{"compound": "Hf2MnAg", "space_group": "P4/mmm, #123", "method": "r²SCAN", "B_0 [GPa]": 138}
{"compound": "Ti2TaNbC3", "space_group": "Cm, #8", "system": "1 + 1 superlattice", "method": "GGA-PBEsol", "density of states within about 0.4 eV of the Fermi energy [states/eV per atom]": 0.375}
{"compound": "RbVO2(SeO4)·3H2O", "space_group": "P21", "system": "(10-1) surface, ending in half a plane of Rb2O2 over H, from the bulk band edges", "method": "HSE", "VBM depth below vacuum [eV]": 7.93}
{"compound": "Y3CBiN", "space_group": "P-3m1, #164", "method": "r²SCAN", "6p orbital population per Bi atom (occupied states)": 3.4, "band center ε_6p − E_F of occupied Bi states [eV]": -2.79, "2p orbital population per N atom (occupied states)": 4.2, "band center ε_2p − E_F of occupied N states [eV]": -3.80}